Calculated properties

- denningite-type MnTe2O5: r2SCAN+U isochoric heat capacity (50 K) 36.0 J/(mol K), isochoric heat capacity (100 K) 77.6 J/(mol K), isochoric heat capacity (200 K) 129.6 J/(mol K), isochoric heat capacity (298 K) 157.6 J/(mol K), isochoric heat capacity (600 K) 186.4 J/(mol K), isochoric heat capacity (1000 K) 194.4 J/(mol K)
- Au-substituted Pd2Al (5 of 16 Pd sites): DFT-r2SCAN volume change on forming from the elements -5.53 %, heat of formation -0.7170 eV/atom, energy above competing phases -0.0138 eV/atom
- ZrNbMn2 (space group Fm-3m), (110) surface, 4.4 Å film: PBEsol+DMFT electronic heat capacity coefficient γ 71.04 mJ/(mol K²)
- intermetallic PdPt6Zn (space group P4/mmm): DFT-r2SCAN energy above hull 5 meV/atom, cohesive energy 5.17 eV/atom, states at Fermi level 1.00 per eV per atom, unenhanced Sommerfeld coefficient 18.88 mJ/(mol K²), density 18.62 g/cm³, formation energy with spin-orbit coupling -0.195 eV/atom
- intermetallic V6GaAl2 (space group P-1): DFT-r2SCAN cohesive energy 4.43 eV/atom, states at Fermi level 0.79 per eV per atom, unenhanced Sommerfeld coefficient 16.65 mJ/(mol K²), density 5.71 g/cm³
- intermetallic Y2Au4Ga3Al (space group P-4m2): DFT-r2SCAN energy above hull 1 meV/atom, cohesive energy 4.11 eV/atom, states at Fermi level 0.43 per eV per atom, unenhanced Sommerfeld coefficient 10.2 mJ/(mol K²), density 10.22 g/cm³, formation energy with spin-orbit coupling -0.730 eV/atom
- Ba4SrTa3O12 (barium strontium tantalum oxide) (space group Im-3m): DFT-r2SCAN energy above hull 78 meV/atom, cohesive energy 6.57 eV/atom, states at Fermi level 0.29 per eV per atom, unenhanced Sommerfeld coefficient 13.6 mJ/(mol K²), density 7.63 g/cm³, formation energy with spin-orbit coupling -3.175 eV/atom
- GeSbF5 (space group P1): r2SCAN+rVV10 isochoric heat capacity (50 K) 49.0 J/(mol K), isochoric heat capacity (100 K) 92.4 J/(mol K), isochoric heat capacity (200 K) 135.1 J/(mol K), isochoric heat capacity (298 K) 152.6 J/(mol K), isochoric heat capacity (600 K) 168.0 J/(mol K), isochoric heat capacity (1000 K) 172.2 J/(mol K)
- dinickel germanide (Ni2Ge) (space group P63/mmc): PBEsol+DMFT electronic heat capacity coefficient γ 5.628 mJ/(mol K²)
- Pb2Ti2O5 (space group Pmmm): PBEsol+DMFT (remark: doubtful: differences from other cells or methods may come from unequal k-meshes, smearings or other settings) electronic heat capacity coefficient γ 12.276 mJ/(mol K²)
- Sr2CaPtO6 (strontium calcium platinum oxide) (space group P21/c): DFT-r2SCAN energy above hull 26 meV/atom, cohesive energy 5.00 eV/atom, states at Fermi level 0.38 per eV per atom, unenhanced Sommerfeld coefficient 8.9 mJ/(mol K²), density 6.09 g/cm³, formation energy with spin-orbit coupling -2.180 eV/atom
- SrNi2Si2N(100) surface (space group I4/mmm), 3.8 Å thick: PBEsol+DMFT electronic heat capacity coefficient γ 9.726 mJ/(mol K²)
- Sr2NiPt3Ge4 (strontium nickel platinum germanide) (space group P-4m2): DFT-r2SCAN energy above hull 22 meV/atom, cohesive energy 4.84 eV/atom, states at Fermi level 0.47 per eV per atom, unenhanced Sommerfeld coefficient 11.1 mJ/(mol K²), density 9.59 g/cm³, formation energy with spin-orbit coupling -0.745 eV/atom
- intermetallic ZnGa9Al2 (space group P4/mmm): DFT-r2SCAN energy above hull 153 meV/atom, cohesive energy 2.70 eV/atom, states at Fermi level 0.39 per eV per atom, unenhanced Sommerfeld coefficient 11.0 mJ/(mol K²), density 5.91 g/cm³
- CuNbO4 (copper niobium oxide) (space group P21/m): PET-MAD, harmonic, on a structure that the potential relaxed and DFT didn't ratio of the lowest phonon gap's upper edge to its lower (1 if there is no gap) by a learned potential 1.05, zero-point energy by a learned potential 72.7 meV per atom, vibrational entropy at 298 K by a learned potential 108.0 J/(mol K)
- intermetallic Zr3IrRh2Zn3 (space group P-62m): PBEsol+DMFT electronic heat capacity coefficient γ 15.489 mJ/(mol K²)
- intermetallic Sc8CoPd2 (space group C2/m): DFT-r2SCAN energy above hull 20 meV/atom, cohesive energy 4.50 eV/atom, states at Fermi level 0.87 per eV per atom, unenhanced Sommerfeld coefficient 22.7 mJ/(mol K²), density 4.66 g/cm³
- CoTe (space group P63/mmc), on the lattice of CrTe: PBEsol+DMFT electronic heat capacity coefficient γ 25.28 mJ/(mol K²)
- Na2PbInF8 (space group Pmmm): DFT-r2SCAN energy above hull 58 meV/atom, cohesive energy 3.88 eV/atom, states at Fermi level 0.10 per eV per atom, unenhanced Sommerfeld coefficient 2.9 mJ/(mol K²), density 5.56 g/cm³, formation energy with spin-orbit coupling -2.652 eV/atom
- intermetallic CaLaY2Ru (space group P4/mmm): DFT-r2SCAN energy above hull 75 meV/atom, cohesive energy 4.27 eV/atom, states at Fermi level 0.75 per eV per atom, unenhanced Sommerfeld coefficient 8.85 mJ/(mol K²), density 4.52 g/cm³
- intermetallic MgNiPt6 (space group P4/mmm): DFT-r2SCAN energy above hull 16 meV/atom, cohesive energy 5.41 eV/atom, states at Fermi level 0.89 per eV per atom, unenhanced Sommerfeld coefficient 16.88 mJ/(mol K²), density 17.65 g/cm³, formation energy with spin-orbit coupling -0.332 eV/atom
- LiNbO3-type FeScO3 (space group R3c): r2SCAN+U vibrational entropy (50 K) 2.5 J/(mol K), vibrational entropy (100 K) 14.5 J/(mol K), vibrational entropy (200 K) 50.5 J/(mol K), vibrational entropy (298 K) 84.5 J/(mol K), vibrational entropy (600 K) 159.5 J/(mol K), vibrational entropy (1000 K) 220.5 J/(mol K)
- intermetallic VRh2Ir8 (space group C2/m): DFT-r2SCAN energy above hull 22 meV/atom, cohesive energy 6.79 eV/atom, states at Fermi level 0.90 per eV per atom, unenhanced Sommerfeld coefficient 23.3 mJ/(mol K²), density 19.38 g/cm³, formation energy with spin-orbit coupling -0.199 eV/atom
- intermetallic MnAu5 (space group Cmmm): DFT-r2SCAN energy above hull 16 meV/atom, cohesive energy 3.54 eV/atom, states at Fermi level 0.33 per eV per atom, unenhanced Sommerfeld coefficient 4.68 mJ/(mol K²), density 16.72 g/cm³, formation energy with spin-orbit coupling -0.157 eV/atom